## Mg2VB6 (R-3m)
DFT (r2SCAN) results
formation enthalpy: -0.3 eV per atom

## half-Heusler LiAuSb
DFT (r2SCAN) results
formation enthalpy: -0.5 eV per atom

## SbOBr (P4/nmm, #129)
DFT (r2SCAN) results
formation enthalpy: -1.1 eV per atom

## BeSeO4 (I-4)
DFT (r2SCAN) results
formation enthalpy: -1.4 eV per atom
lab value: BeSeO4 (phase not stated): formation enthalpy = -890.36 kJ/mol (298.15 K)

## AlPSe$_{4}$ (I$\bar{4}$, #82)
AM05 results
remark: doubtful: it includes the strain energy of another functional's geometry
formation enthalpy: -0.4 eV per atom

## MnHf$_{3}$N$_{3}$ (P4/mmm, #123)
DFT (r2SCAN) results
formation enthalpy: -1.6 eV per atom

## LaCuOSe (P4/nmm)
DFT (r2SCAN) results
formation enthalpy: -2.2 eV per atom

## SrNb$_{6}$O (P4/nmm, #129)
r²SCAN+rVV10 results
formation enthalpy: -0.6 eV per atom

## MoRu2Al (Fm-3m)
PET-OMAD-S (machine-learned potential) results
formation enthalpy: -0.3 eV per atom

## Hg2HfF6 (R3m)
DFT (r2SCAN) results
formation enthalpy: -2.7 eV per atom

## La2Ir3PtSi4 (P-4m2)
DFT (PBE) results
formation enthalpy: -1.0 eV per atom

## LuOs$_{2}$B$_{2}$ (Fdd2, #43), no spin
DFT (r2SCAN) results
formation enthalpy: -0.5 eV per atom